First-principles data

Tl3LaO6 [P21/m] by r²SCAN shifted to the HSE06 gap → computed E_onset − E_g 0.22 eV, threshold energy for direct absorption of 10 per micrometer 2.56 eV, α at 589 nm (direct transitions only) 4.5 per μm, limiting efficiency of a 0.5-micrometre-thick solar cell based on the direct absorption spectrum 24.7 %
InSbS [C2/m] by r²SCAN+rVV10 shifted to the HSE06 gap → computed E_onset − E_g 0.53 eV, threshold energy for direct absorption of 10 per micrometer 2.41 eV, α at 589 nm (direct transitions only) 3.0 per μm, limiting efficiency of a 0.5-micrometre-thick solar cell based on the direct absorption spectrum 16.0 %